Task: estimate the r²SCAN result for TaLuGe4 (space group Amm2).
Answer: wavenumber of the lowest-lying optical phonon at the Brillouin zone centre (negative if imaginary) 75.69 cm⁻¹

Q: What does SevenNet-l3i5 (machine-learned potential) give for SrPbCdO2Br2 (space group Cm) (on the lattice of BaPbCdO2Br2)?
A: The wavenumber of the lowest-lying optical phonon at the Brillouin zone centre (negative if imaginary) is 15.58 cm⁻¹.

Task: estimate the r²SCAN result for Lu2Sn2O7 (space group Fd-3m).
Answer: wavenumber of the lowest-lying optical phonon at the Brillouin zone centre (negative if imaginary) 52.39 cm⁻¹, mean electronic dielectric constant ε_∞ 4.061, static refractive index n(0) averaged over directions 2.015 and Δn (n_e − n_o) 0.000

Task: estimate the r²SCAN result for NbIn6SbTe4 (space group C2/m).
Answer: wavenumber of the lowest-lying optical phonon at the Brillouin zone centre (negative if imaginary) -133.7 cm⁻¹

Q: What does PBEsol give for SrCaNI (space group P-6m2)?
A: The wavenumber of the lowest-lying optical phonon at the Brillouin zone centre (negative if imaginary) is 49.17 cm⁻¹.

Task: estimate the MACE-MPA-0 (machine-learned potential) result for PtNb2Si2 (space group Immm).
Answer: wavenumber of the lowest-lying optical phonon at the Brillouin zone centre (negative if imaginary) 98.75 cm⁻¹

Q: What does r²SCAN give for HfZn3 (space group Pm-3m)?
A: The wavenumber of the lowest-lying optical phonon at the Brillouin zone centre (negative if imaginary) is 111.3 cm⁻¹.

Task: estimate the r²SCAN+D3(BJ)-ATM result for Al4Ga4TeSe7 (space group P3m1).
Answer: wavenumber of the lowest-lying optical phonon at the Brillouin zone centre (negative if imaginary) 12.26 cm⁻¹, mean electronic dielectric constant ε_∞ 6.500 and static refractive index n(0) averaged over directions 2.549

Q: What does MACE-MPA-0 (machine-learned potential) give for orthorhombic gadolinium scandate (-1% strain applied along the [001] axis)?
A: The wavenumber of the lowest-lying optical phonon at the Brillouin zone centre (negative if imaginary) is 78.67 cm⁻¹.

Task: estimate the PBEsol result for AuSr2O2I (space group R-3m).
Answer: wavenumber of the lowest-lying optical phonon at the Brillouin zone centre (negative if imaginary) 51.46 cm⁻¹, mean electronic dielectric constant ε_∞ 4.309, static refractive index n(0) averaged over directions 2.076 and Δn (n_e − n_o) 0.019

Task: estimate the r²SCAN result for AuCs4I2Cl (space group P2/m).
Answer: wavenumber of the lowest-lying optical phonon at the Brillouin zone centre (negative if imaginary) 19.70 cm⁻¹, mean electronic dielectric constant ε_∞ 2.784 and static refractive index n(0) averaged over directions 1.668

Q: What does r²SCAN give for gamma′-trinickel aluminide (uniaxially strained by +2% along [001], zero transverse strain)?
A: The wavenumber of the lowest-lying optical phonon at the Brillouin zone centre (negative if imaginary) is 208.9 cm⁻¹.

Q: What does HSE06 give for Li2InGaSe4 (space group I-4)?
A: The wavenumber of the lowest-lying optical phonon at the Brillouin zone centre (negative if imaginary) is 71.10 cm⁻¹.

Task: estimate the r²SCAN+D3(BJ) result for LuFrO2 (space group P6_3/mmc).
Answer: wavenumber of the lowest-lying optical phonon at the Brillouin zone centre (negative if imaginary) 33.77 cm⁻¹, mean electronic dielectric constant ε_∞ 4.165, static refractive index n(0) averaged over directions 2.041 and Δn (n_e − n_o) -0.076

Task: estimate the BEEF-vdW result for Al2IrRh (space group Fm-3m).
Answer: wavenumber of the lowest-lying optical phonon at the Brillouin zone centre (negative if imaginary) 174.0 cm⁻¹

Q: What does PBEsol give for In2AlMg (space group I-4m2) (-1.5% isotropic strain within the (001) plane)?
A: The wavenumber of the lowest-lying optical phonon at the Brillouin zone centre (negative if imaginary) is 81.60 cm⁻¹.